{"compound": "Mo2W", "space_group": "P-1", "method": "DFT-r2SCAN", "density of electronic states at ε_F [per eV per atom]": 0.48}